First-principles data

HSE06 predicts that a vacant Si site neighboring a Mg substitutional on Si in 4H-SiC (P63mc) (remark: Mg_Si–v_Si(-2) can rearrange into a lower defect; Mg_Si–v_Si(-3) can rearrange into a lower defect; Mg_Si–v_Si can rearrange into a lower defect) has a transition level ε(2−/3−) measured from the VBM of 2.16 eV and a transition level ε(2−/3−) measured down from the CBM of 0.98 eV.